When ZnAlNO (Pmc21) is calculated with DFT (r2SCAN), the cell volume V (8 atoms) is 88.37 Å³ and the volume per atom is 11.05 Å³.

When Tm₆GaSb₂ (P-62m) is calculated with DFT (r2SCAN), the cell volume V is 235.8 Å³, the number of formula units Z is 1 and the volume per atom is 26.20 Å³.